Computed values

Bi4GeS7 (space group P-3m1) | r2SCAN+rVV10 | calculated smallest direct gap including spin–orbit coupling (SOC): 0.44 eV
SnCuTlCl6 (space group P-31c) | r2SCAN+rVV10 | calculated smallest direct gap including spin–orbit coupling (SOC): 0.76 eV
AuRbI6 (space group P-1) | r2SCAN+rVV10 | calculated smallest direct gap including spin–orbit coupling (SOC): 1.01 eV
Ga2PoS4 (space group I4/m) | DFT (r2SCAN) | calculated smallest direct gap including spin–orbit coupling (SOC): 2.44 eV
HgP2H4 (space group Cc) | DFT (r2SCAN) | calculated smallest direct gap including spin–orbit coupling (SOC): 2.81 eV
InSI (space group Pmmn) | r2SCAN+rVV10 | calculated smallest direct gap including spin–orbit coupling (SOC): 1.68 eV
Cs2Sb3O13P3 (space group P-1) | DFT (r2SCAN) | calculated smallest direct gap including spin–orbit coupling (SOC): 4.33 eV
SnScAuSe3 (space group Pnma) | r2SCAN+rVV10 | calculated smallest direct gap including spin–orbit coupling (SOC): 0.99 eV
HgGe2S2 (space group R-3m) | r2SCAN+rVV10 | calculated smallest direct gap including spin–orbit coupling (SOC): 0.75 eV
Tl2NaPSe4 (space group I-42m) | r2SCAN+rVV10 | calculated smallest direct gap including spin–orbit coupling (SOC): 1.03 eV
C20H20Br4I2N4 (space group P-1) | r2SCAN+rVV10 | calculated smallest direct gap including spin–orbit coupling (SOC): 2.38 eV
Ac5O10Te2I3 (space group C2/m) | DFT (r2SCAN) | calculated smallest direct gap including spin–orbit coupling (SOC): 3.20 eV
Cu4Bi4S9 (space group Pnma) | DFT (r2SCAN) | calculated smallest direct gap including spin–orbit coupling (SOC): 0.46 eV
BiMg2VO6 (space group Pnma) | DFT (r2SCAN) | calculated smallest direct gap including spin–orbit coupling (SOC): 3.54 eV
HgCuRbSe2 (space group P2/c) | r2SCAN+rVV10 | calculated smallest direct gap including spin–orbit coupling (SOC): 1.58 eV
CaSb6S8I4 (space group P-1) | r2SCAN+rVV10 | calculated smallest direct gap including spin–orbit coupling (SOC): 1.74 eV